DFT results

Crystal	Symmetry	Case	Theory	Remark	Result
KCe3S6	P21/m	-	r2SCAN+rVV10	-	Ce 5d projected DOS at the Fermi level (states/eV per Ce atom) 0.015; Ce 4f projected DOS at the Fermi level (states/eV per Ce atom) 3.40; S 3p projected DOS at the Fermi level (states/eV per S atom) 0.022
La6SnSe5	C2/m	119Sn Mössbauer spectrum	r2SCAN+rVV10	-	δ(Sn) relative to CaSnO3 or SnO2 1.99 mm/s; Sn quadrupole splitting -0.03 mm/s
tetragonal Ag2 Sc2 Y1	P4/mbm, no. 127	-	r²SCAN	-	local magnetic moment on Y 0.25 μB; local magnetic moment on Sc 0.17 μB
orthorhombic C2 Si1 Ti1	Pmn2_1, no. 31	-	PET-MAD-S 1.6 (machine-learned potential)	-	cell volume per atom 11.7 Å³/atom
SC16 gallium(III) arsenide	-	bismuth-on-arsenic substitution, 1-in-16 replacement	GGA-PBEsol	-	calculated HOMO-LUMO gap 0.000 eV
rhombohedral Cs1 Rh1 Te2	R-3m, no. 166	-	LDA	doubtful: it includes the strain energy of another functional's geometry	E_f -0.59 eV per atom
tetragonal As2 Cu1 O2 Y2 Zn1	P-4m2, no. 115	-	HSE	-	min. optical phonon freq. at Γ (imag. as negative) 56.58 cm⁻¹
hexagonal cesium nickel trifluoride	P6_3/mmc, no. 194	T/K = 300	r2SCAN+U	-	median mean free path (MFP) of heat-conducting phonons 15 nm; median speed of heat-carrying phonons 4.6 km s⁻¹; median phonon lifetime (heat-carrying modes) 3.4 ps
anti-B-sesquioxide-type Mg3N2	C2/m	-	r²SCAN	-	shear elastic modulus 76.9 GPa; modulus of elasticity in tension 191 GPa
orthorhombic In1 Na1 Se1 Te1	I2_12_12_1, no. 24	-	LDA	-	calculated energy gap 1.18 eV
monoclinic Ba1 Rb2 Se4 Th1	P2/m, no. 10	-	r2SCAN+rVV10 shifted to the HSE06 gap	-	calculated excess of the optical onset over the energy gap 0.64 eV; lowest photon energy with direct absorption coefficient α_dir ≥ 10 μm⁻¹ 3.54 eV; optical absorption coefficient for vertical transitions at a wavelength of 589 nm 0.00 per μm; ideal PCE at 0.5 μm absorber thickness (direct transitions only) 3.0 %
tetragonal Bi2 Ni4 Sb2 Zr3	I-42m, no. 121	T/K = 600	r²SCAN	-	median mean free path (MFP) of heat-conducting phonons 39 nm; median speed of heat-carrying phonons 2.4 km s⁻¹; median phonon lifetime (heat-carrying modes) 15 ps
orthorhombic Lu2 Pt1 (010)	Pnma, no. 62	9.2 Å thick layer	HSE	-	near-Fermi-level density of states (DOS, window half-width ≈ 0.4 eV) 0.689 states/eV per atom
tetragonal Br2 Ca3 Cl1 P1	P4/mmm, no. 123	-	r²SCAN	-	mh* (harmonic average over directions) 0.462 m_0
Sr2In7Ge	P-4m2	neutral Sr interstitial, 30-atom cell, from the pure elements	SG4	doubtful: it includes the strain energy of another functional's geometry	E_form 2.15 eV
rhombohedral calcium silicofluoride	R-3, no. 148	+2% axial strain in the [0001] direction	HSE06+BSE	-	ground-state direct-exciton binding energy 2.205 eV; lowest bright exciton energy 8.188 eV; reflectance at 589 nm 2.921 %; refractive index n (λ = 589 nm) 1.412; refractive index n (λ = 193 nm) 1.580; optical constant k at λ = 193 nm 0.000
Na2ZrSnSe4	P2/m	-	r2SCAN+rVV10	-	reflectance at 450 nm 29 %; reflectance at 550 nm 28 %; reflectance at 633 nm 39 %; reflectance at 650 nm 40 %
Si1−xGex (x = 0.8125)/Si1−xGex (x = 0.46875) interface, strained to Si0.5Ge0.5 (001)	-	-	HSE06+SOC	-	band offset CBM(Si0.53125Ge0.46875) − CBM(Si0.1875Ge0.8125) -0.206 eV; band offset VBM(Si0.1875Ge0.8125) − VBM(Si0.53125Ge0.46875) 0.349 eV; calculated bandgap of Si0.1875Ge0.8125 0.812 eV; calculated bandgap of Si0.53125Ge0.46875 0.955 eV
monoclinic Ge1 La2 Rh2	C2/c, no. 15	-	r²SCAN	-	elastic modulus c46 5.5 GPa
cubic Al1 Hf1 Mo1 Nb1	F-43m, no. 216	-	r²SCAN	-	elastic modulus c11 215 GPa; elastic modulus c12 145 GPa; elastic modulus c44 68.6 GPa
hexagonal Ag3 Al5	P-6m2, no. 187	-	HSE	without LO-TO splitting	ω_max(Γ) 274 cm⁻¹
orthorhombic Ir1 Mg1 P1 (100)	Pnma, no. 62	6.4 Å thick layer	r2SCAN+SOC	-	near-Fermi-level density of states (DOS, window half-width ≈ 0.2 eV) 0.390 states/eV per atom
tetragonal Ag1 La1 Sb2 (111)	P4/nmm, no. 129	-	r2SCAN+rVV10	-	surface formation energy 0.98 J/m2
orthorhombic Ga1 N1 Sb1 Sc4	Cmcm, no. 63	-	r²SCAN	-	g(EF) 0.57 per eV per atom
YRh4Ge6	I-42m	-	r²SCAN	-	phonon energy ħω below which 50% of the resistivity ρ(77 K) arises 9.7 meV
trigonal Au6 Ca2 Pd1	P-3m1, no. 164	-	r²SCAN	-	shortest Pd–Au bond length 2.71 Å; shortest Ca–Au bond length 3.11 Å
beta-trisilicon tetranitride	-	complex formed by a boron-on-silicon substitution and an oxygen interstitial	HSE	B_Si–O_i(0) can rearrange into a lower defect; B_Si–O_i can rearrange into a lower defect	(0/-) thermodynamic transition level above the valence band edge 1.27 eV; (0/-) thermodynamic transition level below the conduction band edge 4.50 eV
orthorhombic ordered Ba1.5Ca0.5Si	Ibam, no. 72	iron-on-calcium substitution, in the growth environment that most promotes this defect	r2SCAN with HSE06 band edges	further charges may be stable	defect formation energy E^f for a mid-gap Fermi level 2.17 eV
monoclinic Ca5 O6 Zn1 (010)	C2/m, no. 12	5.0 Å thick layer	vdW-DF3-opt2	-	calculated energy gap 0.95 eV
tetragonal Ga2 P1 Ta5	I4/mcm, no. 140	-	r²SCAN	-	crystallographic density Dx 13.90 g/cm³; E_hull (compound itself excluded from the hull) 87 meV per atom; cohesive energy of the solid 6.55 eV per atom; DOS at the Fermi level 0.45 per eV per atom
triclinic Ag2 C2 O6 Tl1	P-1, no. 2	-	r²SCAN	-	cell volume per atom 14.9 Å³/atom
kesterite copper magnesium tin selenide	-	antisite tin on the magnesium sublattice, in the growth environment that most promotes this defect	r2SCAN with HSE06 band edges	further charges may be stable	defect formation energy E^f for a mid-gap Fermi level 0.63 eV